First-principles data

[HSEsol] Ga3Rh2Ru(10-10) surface (space group P-3m1, no. 164), 11.0 Å film: E_vac − EF = 4.58 eV